formula & symmetry & method & hyperbolic spectral bandwidth Δ(ħω) [eV] & ⟨ε$_{2}$^inter⟩ (800–2500 nm) \\
\hline
tetragonal Y-Sc-Ni compound YSc$_{5}$Ni$_{4}$ & P4/mmm, No. 123 & r²SCAN & 0.00 & 20 \\